Computed values

Co<sub>2</sub>Ni<sub>4</sub>Cu<sub>3</sub>Pt (space group C2, no. 5) was studied in GGA-PBEsol (remark: another spin order may be lower), where its net moment per formula unit equals 5.20 μB.
Within r²SCAN, Cu<sub>2</sub>BeCl<sub>4</sub> (space group I-42m, no. 121) is found to have a net moment per formula unit of 0.00 μB.
Within DFT-LDA, UPt<sub>5</sub>Al<sub>2</sub> (space group I4/mmm, no. 139) (remark: another spin order may be lower) is found to have a net moment per formula unit of 2.07 μB.
Within r²SCAN+rVV10, MgNiFeSnSe<sub>4</sub> (space group P-4m2, no. 115) is found to have a net moment per formula unit of 0.30 μB.
gaspéite (nickelous carbonate) was studied in r²SCAN (remark: not the ground state), where its net moment per formula unit equals 2.0 μB.
Y166 (space group P6/mmm, no. 191) was studied in optB88-vdW, where its net moment per formula unit equals 12.24 μB.
Within r²SCAN+U, Sr<sub>2</sub>CuNi<sub>2</sub>GaTe<sub>2</sub>O<sub>12</sub> (space group P-1, no. 2) is found to have a net moment per formula unit of 0.00 μB.
Ag<sub>3</sub>Pd<sub>3</sub>GaO<sub>8</sub> (space group C2/m, no. 12) was studied in r²SCAN, where its net moment per formula unit equals 0.00 μB.
NaZnSbSe<sub>4</sub> (space group I-4, no. 82) was studied in r²SCAN+rVV10, where its net moment per formula unit equals 0.00 μB.
Rb<sub>2</sub>AgVO<sub>4</sub> (space group Fddd, no. 70) was studied in GGA-PBE, where its net moment per formula unit equals 0.00 μB.
Within r²SCAN, MnFe<sub>14</sub>Ga (space group Cmmm, no. 65) is found to have a net moment per formula unit of 39.62 μB.
Within HSE, SmPtSi (space group I4<sub>1</sub>md, no. 109) (remark: other calculations of this phase find no net moment) is found to have a net moment per formula unit of 5.36 μB.
Within r²SCAN, NaRhCd<sub>3</sub> (space group Cmmm, no. 65) is found to have a net moment per formula unit of 0.00 μB.
Ni<sub>2</sub>Pd<sub>5</sub>Cu<sub>4</sub>Au (space group Pmma, no. 51) was studied in r²SCAN (remark: the magnetic order is undecided), where its net moment per formula unit equals 0.00 μB.
Within r²SCAN, Mn<sub>3</sub>Pt (space group Pm-3n, no. 223) (remark: another spin order may be lower) is found to have a net moment per formula unit of 11.84 μB.
Within r²SCAN, In<sub>2</sub>GaAlO<sub>6</sub> (space group Cm, no. 8) is found to have a net moment per formula unit of 0.00 μB.
Within r²SCAN, Ru<sub>2</sub>Ir (space group Cmcm, no. 63) is found to have a net moment per formula unit of 0.00 μB.
VCo<sub>2</sub>Al (space group P4/mmm, no. 123) was studied in GGA-PBEsol (remark: another spin order may be lower), where its net moment per formula unit equals 1.96 μB.
Within r²SCAN+U, Li3V3O8 (space group R-3m) is found to have a net moment per formula unit of 2.00 μB.
TiVCoAl (space group F-43m, no. 216) was studied in DFT-LDA, where its net moment per formula unit equals 2.99 μB.
Within r²SCAN, Mg<sub>31</sub>ZnO<sub>32</sub> (space group P4/mmm, no. 123) is found to have a net moment per formula unit of 0.00 μB.
PaV31C31H (space group C2/m) was studied in r²SCAN, where its net moment per formula unit equals 0.00 μB.
Within r²SCAN+rVV10, RbGaTe<sub>2</sub> (space group C2/c, no. 15) is found to have a net moment per formula unit of 0.00 μB.
Li<sub>2</sub>SiTeO<sub>6</sub> (space group P-1, no. 2) was studied in GGA-PBE, where its net moment per formula unit equals 0.00 μB.